Calculated properties

ScO2 (C2/m), at 600 kelvin; r²SCAN; intragrain lattice thermal conductivity along a for a grain size of 100 nm: 9.5 W m⁻¹ K⁻¹; lattice contribution to the thermal conductivity along b within one grain of size 100 nm: 8.9 W m⁻¹ K⁻¹; phonon thermal conductivity in the c direction inside one 100 nm grain: 8.2 W m⁻¹ K⁻¹
Lu6IrO12 (R-3), at 300 K; r²SCAN; intragrain lattice thermal conductivity along a for a grain size of 100 nm: 2.5 W m⁻¹ K⁻¹; lattice contribution to the thermal conductivity along b within one grain of size 100 nm: 2.5 W m⁻¹ K⁻¹; phonon thermal conductivity in the c direction inside one 100 nm grain: 3.3 W m⁻¹ K⁻¹
FeCuAg2O4 (P2/m), at 600 kelvin; r2SCAN+U; intragrain lattice thermal conductivity along a for a grain size of 100 nm: 6.1 W m⁻¹ K⁻¹; lattice contribution to the thermal conductivity along b within one grain of size 100 nm: 6.2 W m⁻¹ K⁻¹; phonon thermal conductivity in the c direction inside one 100 nm grain: 7.3 W m⁻¹ K⁻¹
wadsleyite (Mg2SiO4), at 600 kelvin; r²SCAN; intragrain lattice thermal conductivity along a for a grain size of 100 nm: 8.4 W m⁻¹ K⁻¹; lattice contribution to the thermal conductivity along b within one grain of size 100 nm: 7.0 W m⁻¹ K⁻¹; phonon thermal conductivity in the c direction inside one 100 nm grain: 5.8 W m⁻¹ K⁻¹
ScNbO4 (C2/m), at 300 K; r²SCAN; intragrain lattice thermal conductivity along a for a grain size of 100 nm: 4.7 W m⁻¹ K⁻¹; lattice contribution to the thermal conductivity along b within one grain of size 100 nm: 9.6 W m⁻¹ K⁻¹; phonon thermal conductivity in the c direction inside one 100 nm grain: 4.2 W m⁻¹ K⁻¹
CuCoSnS4 (Imma), at 300 K; r²SCAN; intragrain lattice thermal conductivity along a for a grain size of 100 nm: 3.9 W m⁻¹ K⁻¹; lattice contribution to the thermal conductivity along b within one grain of size 100 nm: 3.6 W m⁻¹ K⁻¹; phonon thermal conductivity in the c direction inside one 100 nm grain: 3.1 W m⁻¹ K⁻¹
TiHfSi2O8 (I-4m2), at 300 kelvin; r²SCAN; intragrain lattice thermal conductivity along a for a grain size of 100 nm: 7.1 W m⁻¹ K⁻¹; lattice contribution to the thermal conductivity along b within one grain of size 100 nm: 7.1 W m⁻¹ K⁻¹; phonon thermal conductivity in the c direction inside one 100 nm grain: 6.9 W m⁻¹ K⁻¹
MnBaO2Br (Cmcm), at 600 kelvin; r2SCAN+U; intragrain lattice thermal conductivity along a for a grain size of 100 nm: 1.6 W m⁻¹ K⁻¹; lattice contribution to the thermal conductivity along b within one grain of size 100 nm: 0.58 W m⁻¹ K⁻¹; phonon thermal conductivity in the c direction inside one 100 nm grain: 4.3 W m⁻¹ K⁻¹
TaCaO2N (Pmc2_1), at 300 kelvin; r²SCAN; intragrain lattice thermal conductivity along a for a grain size of 100 nm: 3.2 W m⁻¹ K⁻¹; lattice contribution to the thermal conductivity along b within one grain of size 100 nm: 2.5 W m⁻¹ K⁻¹; phonon thermal conductivity in the c direction inside one 100 nm grain: 3.4 W m⁻¹ K⁻¹
OsSbS (P2_1/c), at 300 kelvin; r²SCAN; intragrain lattice thermal conductivity along a for a grain size of 100 nm: 12 W m⁻¹ K⁻¹; lattice contribution to the thermal conductivity along b within one grain of size 100 nm: 11 W m⁻¹ K⁻¹; phonon thermal conductivity in the c direction inside one 100 nm grain: 13 W m⁻¹ K⁻¹
BiRbO2 (C2/c), at 300 kelvin; r²SCAN; intragrain lattice thermal conductivity along a for a grain size of 100 nm: 1.5 W m⁻¹ K⁻¹; lattice contribution to the thermal conductivity along b within one grain of size 100 nm: 0.64 W m⁻¹ K⁻¹; phonon thermal conductivity in the c direction inside one 100 nm grain: 2.3 W m⁻¹ K⁻¹
Cr3FeZn2O8 (R-3m), at 300 kelvin; r2SCAN+U; intragrain lattice thermal conductivity along a for a grain size of 100 nm: 13 W m⁻¹ K⁻¹; lattice contribution to the thermal conductivity along b within one grain of size 100 nm: 13 W m⁻¹ K⁻¹; phonon thermal conductivity in the c direction inside one 100 nm grain: 12 W m⁻¹ K⁻¹
Cu2SiSe3 (Cmc2_1), at 300 kelvin; r²SCAN; intragrain lattice thermal conductivity along a for a grain size of 100 nm: 1.7 W m⁻¹ K⁻¹; lattice contribution to the thermal conductivity along b within one grain of size 100 nm: 1.7 W m⁻¹ K⁻¹; phonon thermal conductivity in the c direction inside one 100 nm grain: 2.0 W m⁻¹ K⁻¹
Bi2Ca6AsP (P2_1/c), at 300 kelvin; r2SCAN+rVV10; intragrain lattice thermal conductivity along a for a grain size of 100 nm: 0.70 W m⁻¹ K⁻¹; lattice contribution to the thermal conductivity along b within one grain of size 100 nm: 0.74 W m⁻¹ K⁻¹; phonon thermal conductivity in the c direction inside one 100 nm grain: 0.78 W m⁻¹ K⁻¹
Mg3SeS2 (Cc), at 600 kelvin; r²SCAN; intragrain lattice thermal conductivity along a for a grain size of 100 nm: 4.2 W m⁻¹ K⁻¹; lattice contribution to the thermal conductivity along b within one grain of size 100 nm: 3.6 W m⁻¹ K⁻¹; phonon thermal conductivity in the c direction inside one 100 nm grain: 4.4 W m⁻¹ K⁻¹
CuGeAsS (R3m), at 300 K; r²SCAN; intragrain lattice thermal conductivity along a for a grain size of 100 nm: 7.2 W m⁻¹ K⁻¹; lattice contribution to the thermal conductivity along b within one grain of size 100 nm: 7.2 W m⁻¹ K⁻¹; phonon thermal conductivity in the c direction inside one 100 nm grain: 4.7 W m⁻¹ K⁻¹
Bi2PtFeHf2 (I-42d), at 600 kelvin; r²SCAN; intragrain lattice thermal conductivity along a for a grain size of 100 nm: 2.5 W m⁻¹ K⁻¹; lattice contribution to the thermal conductivity along b within one grain of size 100 nm: 2.5 W m⁻¹ K⁻¹; phonon thermal conductivity in the c direction inside one 100 nm grain: 2.4 W m⁻¹ K⁻¹
Rb2In2As2O (C2/m), at 300 K; r2SCAN+rVV10; intragrain lattice thermal conductivity along a for a grain size of 100 nm: 1.9 W m⁻¹ K⁻¹; lattice contribution to the thermal conductivity along b within one grain of size 100 nm: 1.9 W m⁻¹ K⁻¹; phonon thermal conductivity in the c direction inside one 100 nm grain: 0.89 W m⁻¹ K⁻¹
Ti4CaO9 (P4/n), at 600 kelvin; r²SCAN; intragrain lattice thermal conductivity along a for a grain size of 100 nm: 3.2 W m⁻¹ K⁻¹; lattice contribution to the thermal conductivity along b within one grain of size 100 nm: 3.2 W m⁻¹ K⁻¹; phonon thermal conductivity in the c direction inside one 100 nm grain: 2.2 W m⁻¹ K⁻¹
CuCo2(AsO4)2 (P-1), at 600 K; r2SCAN+U; intragrain lattice thermal conductivity along a for a grain size of 100 nm: 3.4 W m⁻¹ K⁻¹; lattice contribution to the thermal conductivity along b within one grain of size 100 nm: 3.0 W m⁻¹ K⁻¹; phonon thermal conductivity in the c direction inside one 100 nm grain: 2.6 W m⁻¹ K⁻¹
Y2BaGe3O10 (P2_1/m), at 600 kelvin; r²SCAN; intragrain lattice thermal conductivity along a for a grain size of 100 nm: 1.6 W m⁻¹ K⁻¹; lattice contribution to the thermal conductivity along b within one grain of size 100 nm: 1.5 W m⁻¹ K⁻¹; phonon thermal conductivity in the c direction inside one 100 nm grain: 1.6 W m⁻¹ K⁻¹
InPrO3 perovskite, at 600 kelvin; r²SCAN; intragrain lattice thermal conductivity along a for a grain size of 100 nm: 1.8 W m⁻¹ K⁻¹; lattice contribution to the thermal conductivity along b within one grain of size 100 nm: 1.8 W m⁻¹ K⁻¹; phonon thermal conductivity in the c direction inside one 100 nm grain: 1.8 W m⁻¹ K⁻¹
CoAs2O4 (P4_2/m), at 300 kelvin; r2SCAN+U; intragrain lattice thermal conductivity along a for a grain size of 100 nm: 2.8 W m⁻¹ K⁻¹; lattice contribution to the thermal conductivity along b within one grain of size 100 nm: 2.8 W m⁻¹ K⁻¹; phonon thermal conductivity in the c direction inside one 100 nm grain: 5.2 W m⁻¹ K⁻¹
double perovskite TaAlCa2O6, at 300 kelvin; r²SCAN; intragrain lattice thermal conductivity along a for a grain size of 100 nm: 4.6 W m⁻¹ K⁻¹; lattice contribution to the thermal conductivity along b within one grain of size 100 nm: 4.4 W m⁻¹ K⁻¹; phonon thermal conductivity in the c direction inside one 100 nm grain: 4.5 W m⁻¹ K⁻¹